Simulation summary

Cs2Se (Pnma)
functional: r2SCAN+rVV10 and r2SCAN
electron Fröhlich coupling constant: 2.40
polaron binding energy for electrons: 37 meV
electron-polaron mass m$_{pol}$: 0.48 m₀
mean polar LO phonon energy: 15 meV

cryolite (Na$_{3}$AlF$_{6}$)
functional: DFT-r2SCAN
electron Fröhlich coupling constant: 4.95
polaron binding energy for electrons: 257 meV
electron-polaron mass m$_{pol}$: 2.2 m₀
Fröhlich coupling constant α for holes: 31.1
mean polar LO phonon energy: 48 meV

ThTe3 (P21/m)
functional: r2SCAN+rVV10 and r2SCAN
electron Fröhlich coupling constant: 0.664
polaron binding energy for electrons: 11 meV
electron-polaron mass m$_{pol}$: 0.39 m₀
Fröhlich coupling constant α for holes: 0.732
hole polaron binding energy: 12 meV
hole polaron effective mass: 0.88 m₀

T-YTaO$_{4}$
functional: DFT-r2SCAN
electron Fröhlich coupling constant: 5.51
Fröhlich coupling constant α for holes: 4.76
hole polaron binding energy: 316 meV
mean polar LO phonon energy: 62 meV

olivine-type NaTbGeO$_{4}$
functional: DFT-r2SCAN
electron Fröhlich coupling constant: 2.07
polaron binding energy for electrons: 132 meV
electron-polaron mass m$_{pol}$: 0.66 m₀
Fröhlich coupling constant α for holes: 6.27
mean polar LO phonon energy: 62 meV

Ba(PF6)F (P-1)
functional: DFT-r2SCAN
electron Fröhlich coupling constant: 5.73
mean polar LO phonon energy: 35 meV

brannerite-type MgV$_{2}$O$_{6}$ (No. 12)
functional: DFT-r2SCAN
electron Fröhlich coupling constant: 3.37
polaron binding energy for electrons: 275 meV
Fröhlich coupling constant α for holes: 2.89
hole polaron binding energy: 242 meV
hole polaron effective mass: 4.3 m₀

Pt2ZrO6 (P-31m)
functional: DFT-r2SCAN
electron Fröhlich coupling constant: 1.29
polaron binding energy for electrons: 84 meV
electron-polaron mass m$_{pol}$: 1.4 m₀
Fröhlich coupling constant α for holes: 2.34
hole polaron binding energy: 155 meV
mean polar LO phonon energy: 64 meV

Cu6TaVS8 (P-4m2)
functional: DFT-r2SCAN
electron Fröhlich coupling constant: 0.184
polaron binding energy for electrons: 8.2 meV
electron-polaron mass m$_{pol}$: 1.8 m₀
Fröhlich coupling constant α for holes: 0.135
hole polaron binding energy: 6.0 meV
hole polaron effective mass: 0.91 m₀

LaRh(BO$_{3}$)$_{2}$ (No. 148)
functional: DFT-r2SCAN
electron Fröhlich coupling constant: 4.18
polaron binding energy for electrons: 200 meV
electron-polaron mass m$_{pol}$: 6.4 m₀
Fröhlich coupling constant α for holes: 4.81
hole polaron binding energy: 232 meV
mean polar LO phonon energy: 45 meV

ordered CdTe$_{0.5}$Se$_{0.5}$ (No. 122)
functional: r2SCAN+rVV10 and r2SCAN
electron Fröhlich coupling constant: 0.325
polaron binding energy for electrons: 7.5 meV
electron-polaron mass m$_{pol}$: 0.094 m₀
Fröhlich coupling constant α for holes: 0.754
hole polaron binding energy: 17 meV
mean polar LO phonon energy: 23 meV

InAlSnF$_{6}$ (No. 8)
functional: r2SCAN+rVV10 and r2SCAN
electron Fröhlich coupling constant: 5.98
mean polar LO phonon energy: 36 meV

AgCd2GaTe4 (I-42m)
functional: r2SCAN+rVV10 and r2SCAN
electron Fröhlich coupling constant: 0.219
polaron binding energy for electrons: 4.4 meV
electron-polaron mass m$_{pol}$: 0.090 m₀
Fröhlich coupling constant α for holes: 0.460
hole polaron binding energy: 9.2 meV
mean polar LO phonon energy: 20 meV